Within PBEsol, PtMo in Pm-3m is found to have a unit cell volume (2 atoms) of 30.97 Å³ and a volume per atom of 15.49 Å³.